Calculated properties

Compound; Symmetry; Method; Remark; Magnetic moment per formula unit [μB]
Sc2HgN; P63/mmc; r2SCAN; -; 0.00
NbBeSi; Pnma; r2SCAN; -; 0.00
ZnV3O8; Iba2; r2SCAN+U; -; 1.00
Ga2Al4Sb3As3; P-4m2; r2SCAN+rVV10; -; 0.00
CsCeTe2; R-3m; r2SCAN+rVV10; -; 0.00
beta-Cu2HgI4; I-42m; HSEsol; -; 0.00
Hf3Co2In3; Cmcm; r2SCAN; the magnetic order is undecided; 0.00
Fe2Sc4O9; P-3c1; r2SCAN+U; -; 0.00
Tl2WO6; P2/c; HSE06; -; 0.00
Ni5MnO4(BO3)2; Pmc2_1; r2SCAN+U; -; 5.00
KCoCl3; P6_3/mmc; HSE06+SOC; other calculations of this phase find no net moment; 2.99
Lu3CoNi2; P4/mmm; PBEsol; -; 0.37
Hf2MoTiO8; C222; PBEsol; another spin order may be lower; 1.70
germanium monohydride; P6_3/mmc; HSE06+D3; -; 0.00
MnGaAs2; I-42d; r2SCAN; -; 4.0
Sr2OTe; P4/nmm; r2SCAN; -; 0.00
LuAu4; I4/m; r2SCAN; -; 0.00
Y2SiS; R-3m; r2SCAN+rVV10; -; 0.00
Y2Zn17; R-3m; r2SCAN; -; 0.00
K4PbI6; R-3c; r2SCAN+rVV10; -; 0.00
NaMoO2(PO4); P2_1/c; r2SCAN; -; 0.00
LaCu3Si2; P6/mmm; PBE; -; 0.00
AgGaOS; P2_1/c; HSE06; -; 0.00
CoNi; R-3m; BLYP; -; 2.24